Simulation summary

r2SCAN predicts that Cu2MgSe2 (R-3m) has an elastic constant C11 of 117 GPa, an elastic constant C12 of 52.7 GPa, an elastic constant C13 of 43.1 GPa, an elastic constant C33 of 177 GPa, an elastic constant C44 of 24.7 GPa and an elastic constant C14 of -8.9 GPa.

r2SCAN predicts that MgAu6 (P4/mmm) has a free-carrier plasma energy without interband screening of 6.36 eV, a smallest eigenvalue of the unscreened plasma frequency tensor of 6.17 eV, a plasmonic quality factor −ε1/ε2 at 633 nm of 1.5, a solar absorptance of an opaque sample of 28 %, a visible transmittance T_vis at a film thickness of 10 nm of 39 % and a bandwidth of hyperbolic dispersion of 0.00 eV.

HSE06+SOC gives holes in MgCdTe2 (Cm) a Seebeck coefficient (1e+18 cm⁻³ doping, 300 K) of 502 μV/K, a Seebeck coefficient (1e+19 cm⁻³ doping, 300 K) of 307 μV/K, a Seebeck coefficient (1e+20 cm⁻³ doping, 300 K) of 134 μV/K and a Seebeck coefficient (1e+21 cm⁻³ doping, 300 K) of 36 μV/K.

HSE06 gives Zr2NiGe2 (C2/m) a calculated band gap of 0.00 eV.